formula  space group  case  functional  remark  result
TiV2N  #129  (1 0 0) facet, slab thickness = 6.0 Å  PBEsol+DMFT  -  long-time d-shell moment in the paramagnet (maximum over sites) 1.040 Bohr magnetons; largest instantaneous d-shell magnetic moment 2.173 Bohr magnetons; m*/m_band 1.672
VAu8  #139  (0 0 1) facet, slab thickness = 4.0 Å  PBEsol+DMFT  not the ground state  long-time d-shell moment in the paramagnet (maximum over sites) 3.426 Bohr magnetons; largest instantaneous d-shell magnetic moment 3.540 Bohr magnetons
RuAsP  #10  substitutional tin on the arsenic site, substituted fraction x = 1/8  PBEsol+DMFT  -  long-time d-shell moment in the paramagnet (maximum over sites) 0.064 Bohr magnetons; largest instantaneous d-shell magnetic moment 1.427 Bohr magnetons
BaCuCrAs2  #119  (1 0 0) facet, slab thickness = 6.1 Å  PBEsol+DMFT  -  long-time d-shell moment in the paramagnet (maximum over sites) 3.635 Bohr magnetons; largest instantaneous d-shell magnetic moment 3.831 Bohr magnetons
MgNbVO2F8  #8  -  PBEsol+DMFT  -  long-time d-shell moment in the paramagnet (maximum over sites) 0.063 Bohr magnetons; largest instantaneous d-shell magnetic moment 1.374 Bohr magnetons
H8Ni3P2O12  #14  -  PBEsol+DMFT  -  long-time d-shell moment in the paramagnet (maximum over sites) 1.894 Bohr magnetons; largest instantaneous d-shell magnetic moment 1.921 Bohr magnetons
Hf2CoP  #38  -  PBEsol+DMFT  -  long-time d-shell moment in the paramagnet (maximum over sites) 0.248 Bohr magnetons; largest instantaneous d-shell magnetic moment 1.427 Bohr magnetons; m*/m_band 1.210
Ti4SnTe8  #216  (0 0 1) facet, slab thickness = 11.2 Å  PBEsol+DMFT  -  long-time d-shell moment in the paramagnet (maximum over sites) 0.509 Bohr magnetons; largest instantaneous d-shell magnetic moment 1.662 Bohr magnetons; m*/m_band 1.447
GdNiO2  #123  -  PBEsol+DMFT  -  long-time d-shell moment in the paramagnet (maximum over sites) 0.733 Bohr magnetons; largest instantaneous d-shell magnetic moment 1.077 Bohr magnetons
Ba3CaSr2Fe2O12  #81  -  PBEsol+DMFT  -  long-time d-shell moment in the paramagnet (maximum over sites) 2.571 Bohr magnetons; largest instantaneous d-shell magnetic moment 2.919 Bohr magnetons
Ti2Ru  P4/mmm  -  PBEsol+DMFT  -  long-time d-shell moment in the paramagnet (maximum over sites) 0.203 Bohr magnetons; largest instantaneous d-shell magnetic moment 1.674 Bohr magnetons; m*/m_band 1.179
LuCo2In  Pmma  -  PBEsol+DMFT  -  long-time d-shell moment in the paramagnet (maximum over sites) 0.910 Bohr magnetons; largest instantaneous d-shell magnetic moment 1.620 Bohr magnetons; m*/m_band 2.422